At the DFT-r2SCAN level, hexagonal Au<sub>2</sub>Th (#191) shows a volume of the unit cell of 68.48 Å³ and a number of formula units Z of 1.

According to DFT-r2SCAN, Zr3CoNi (C2/m) has a volume of the unit cell of 355.8 Å³ and a number of atoms in the cell of 20.

According to r2SCAN+D3(BJ), trigonal Mn<sub>2</sub>CaO<sub>8</sub> (#164) has a volume of the unit cell (11 atoms) of 156.7 Å³ and a volume per atom of 14.25 Å³.

At the r2SCAN+rVV10 level, orthorhombic Pd<sub>2</sub>CaSrN<sub>2</sub> (#47) shows a volume of the unit cell of 103.7 Å³ and a number of formula units Z of 1.

According to r2SCAN+rVV10, monoclinic VLa<sub>2</sub>Te<sub>4</sub> (#14) has a volume of the unit cell (14 atoms) of 460.2 Å³.

According to PET-OMat-S (machine-learned potential), rhombohedral NiCoLa<sub>2</sub> (#160) has a volume of the unit cell (hexagonal axes) of 309.8 Å³ and a number of atoms in the cell of 12.

According to r2SCAN+U+rVV10, orthorhombic SnCoO<sub>4</sub> (#60) has a volume of the unit cell of 510.2 Å³ and a number of formula units Z of 8.

At the DFT (LDA) level, rhombohedral germanium carbide (#166) shows a volume of the unit cell (hexagonal axes) of 144.1 Å³ and a number of atoms in the cell of 12.

According to DFT-PBEsol, cinnabar cadmium telluride (#152) has a volume of the unit cell of 182.2 Å³ and a number of atoms in the cell of 6.

According to DFT (LDA), trigonal ordered Ga<sub>0.25</sub>Al<sub>0.75</sub>Sb<sub>0.25</sub>As<sub>0.75</sub> (#156) has a volume of the unit cell (8 atoms) of 191.2 Å³.

At the r2SCAN+U level, TiTa2O7 (C2/m) shows a volume of the unit cell (60 atoms) of 803.4 Å³ and a volume per atom of 13.39 Å³.

According to DFT-PBE, WTiSi2 (P-6m2) has a volume of the unit cell (Z = 1) of 60.07 Å³ and a volume per atom of 15.02 Å³.

At the r2SCAN+rVV10 level, CsAu2Zn (R-3m) shows a volume of the unit cell (hexagonal axes) of 344.5 Å³ and a number of atoms in the cell of 12.

According to DFT-PBEsol, monoclinic ZnBa<sub>2</sub>O<sub>2</sub>Br<sub>2</sub> (#12) has a volume of the unit cell of 336.9 Å³ and a number of formula units Z of 2.

According to DFT (LDA), rhombohedral In<sub>2</sub>GeCl<sub>3</sub>I<sub>3</sub> (#160) has a volume of the unit cell (hexagonal axes) of 794.6 Å³ and a number of atoms in the cell of 27.

At the optPBE-vdW level, trigonal Ga<sub>6</sub>NP<sub>2</sub>As<sub>3</sub> (#156) shows a volume of the unit cell (12 atoms) of 251.9 Å³.